DFT results

r2SCAN+rVV10 gives amorphous Zr54Y46 oxynitride with 5% N (remark: a learned potential made the glass) a phonon entropy at room temperature of 2.41 k_B per atom and a zero-point energy per atom of 64.0 meV/atom.